Computed values

## Sc2TeS2 (Immm)
r2SCAN+rVV10 results
magnetic moment: 0.00 μB/formula unit

## TaReS2Se2 (P-6m2)
LAK results
remark: another spin order may be lower
magnetic moment: 0.69 μB/formula unit

## Li3MgAlTe2S2 (Pnma)
r²SCAN results
magnetic moment: 0.00 μB/formula unit

## Sr3HfFe2O9 (P4/mmm)
r²SCAN results
remark: another spin order may be lower
magnetic moment: 7.97 μB/formula unit

## Cu2MnAl Heusler alloy (Fm-3m)
PBE0 results
magnetic moment: 4.11 μB/formula unit

## WRh2Co (Ama2)
HSE12 results
remark: another spin order may be lower
magnetic moment: 1.77 μB/formula unit

## Ni24Ir5 (I-43m)
r²SCAN results
magnetic moment: 23.41 μB/formula unit

## Zn7N4I2 (F-43m)
PBE results
magnetic moment: 0.00 μB/formula unit

## orthorhombic SiS2 (Ibam)
rev-vdW-DF2 results
magnetic moment: 0.00 μB/formula unit

## NaTaO2 (P6_3/mmc)
r2SCAN+rVV10 results
magnetic moment: 0.00 μB/formula unit

## filled skutterudite PrRu4P12
OFR2 results
remark: 4f moments left out
magnetic moment: 0.00 μB/formula unit

## HfV2S6 (P-31m)
LDA results
remark: another spin order may be lower
magnetic moment: 1.74 μB/formula unit

## ScGa7Al8As8P8 (P1)
r2SCANh results
magnetic moment: 0.00 μB/formula unit

## Ba2GdInTe5 (Cmc2_1)
rev-vdW-DF2 results
remark: in its own antiferromagnetic order
magnetic moment: 0.00 μB/formula unit

## Rb3TbF6 (I4/mmm)
r²SCAN results
remark: 4f moments left out
magnetic moment: 0.00 μB/formula unit

## TlSnCl3 (Cmc2_1)
r2SCAN+rVV10 results
magnetic moment: 0.00 μB/formula unit